Within MACE-MPA-0 (machine-learned potential), monoclinic V$_{8}$CrMn in C2/m is found to have a unit-cell volume of 256.5 Å³ and a number of atoms in the cell of 20. Within GFN1-xTB (tight binding), cubic InN in F-43m is found to have a conventional cell volume of 139.3 Å³, a number of atoms in the cell of 8 and a volume per atom of 17.41 Å³. IrPd2Al2Sb in P4/nmm was studied in PBEsol, where its unit cell volume (12 atoms) equals 195.4 Å³. orthorhombic Ca$_{3}$GeO in Imma was studied in LDA, where its conventional cell volume equals 399.9 Å³ and its number of atoms in the cell equals 20. Within MACE-MPA-0 (machine-learned potential), Mg3Cd3Se2Te4 in P3m1 is found to have a unit-cell volume (Z = 1) of 398.7 Å³. orthorhombic Ti$_{2}$BC in Cmcm was studied in r2SCAN, where its conventional cell volume equals 168.3 Å³ and its number of atoms in the cell equals 16. ScPdGa5 in P4/mmm was studied in r2SCAN, where its unit-cell volume (Z = 1) equals 120.1 Å³ and its volume per atom equals 17.16 Å³. ReS5Se3W3 in P3m1 was studied in GFN1-xTB (tight binding) (remark: doubtful: it relaxed to a cell whose proportions differ from the given one's by over 8%), where its cell volume (12 atoms) equals 213.2 Å³. Within PBEsol, NiAl5Si2P8 in I-4m2 is found to have a volume of the conventional unit cell of 611.5 Å³, a number of formula units Z of 2 and a volume per atom of 19.11 Å³. monoclinic TaPtS$_{3}$Se in Pm was studied in LDA, where its unit cell volume equals 113.0 Å³ and its number of atoms in the cell equals 6. Within HSE06, tetragonal NiAuSn$_{4}$ in P4/mmm is found to have a unit cell volume of 135.8 Å³ and a number of atoms in the cell of 6. monoclinic NbSnS$_{2}$Se$_{2}$ in Cm was studied in PBE+D3(BJ), where its volume of the conventional unit cell equals 279.4 Å³ and its number of formula units Z equals 2. trigonal AlB$_{2}$Sb$_{3}$ in P3m1 was studied in LDA, where its conventional cell volume (6 atoms) equals 123.6 Å³. Within r2SCAN, hexagonal Sc$_{2}$(CN$_{2}$)$_{3}$ in P6$_{3}$/mcm is found to have a volume of the conventional unit cell (22 atoms) of 305.1 Å³. Within PET-MAD-S 1.6 (machine-learned potential), cubic In in Pm-3m is found to have a unit cell volume of 27.65 Å³ and a number of atoms in the cell of 1. Na2LiSn3N3 in P31m was studied in r2SCAN+rVV10, where its unit cell volume (9 atoms) equals 151.1 Å³. Within r2SCAN+rVV10, trigonal Hg$_{6}$S$_{2}$Se$_{3}$Te in P3m1 is found to have a unit cell volume of 345.1 Å³, a number of atoms in the cell of 12 and a volume per atom of 28.76 Å³. rhombohedral Zr$_{2}$BiAs in R-3m was studied in PET-MAD-S 1.6 (machine-learned potential), where its volume of the unit cell (hexagonal axes, 12 atoms) equals 279.2 Å³. Within PBEsol, rhombohedral Pb$_{3}$Cd$_{2}$S$_{5}$ in R-3m is found to have a cell volume (hexagonal axes) of 695.1 Å³ and a number of atoms in the cell of 30. orthorhombic FeCo$_{4}$Pt$_{6}$Cu in Pmm2 was studied in HISS (remark: doubtful: the cell isn't fully relaxed), where its unit cell volume equals 169.6 Å³, its number of atoms in the cell equals 12 and its volume per atom equals 14.14 Å³. Within HSE06, monoclinic LaInSiO$_{5}$ in C2/c is found to have a unit cell volume of 422.7 Å³, a number of atoms in the cell of 32 and a volume per atom of 13.21 Å³. rhombohedral Mo$_{3}$TeSe$_{3}$ in R-3 was studied in r2SCAN+rVV10, where its unit cell volume (hexagonal axes) equals 926.9 Å³ and its number of formula units Z equals 6. Within r2SCANh, LiZn2Ga5P8H4 in I-4m2 is found to have a cell volume (40 atoms) of 686.0 Å³. Within MACE-MPA-0 (machine-learned potential), monoclinic CuBiO$_{3}$ in P2$_{1}$/c is found to have a unit cell volume of 293.4 Å³ and a number of formula units Z of 4.